Formula & Space group & Method & Result \\
\hline
ZnCdSi$_{4}$O$_{10}$ & #38 & DFT (r2SCAN) & volume of the conventional unit cell (32 atoms) 321.5 Å³ \\
GeSiO$_{4}$ & #4 & DFT (r2SCAN) & volume of the unit cell (12 atoms) 173.4 Å³ \\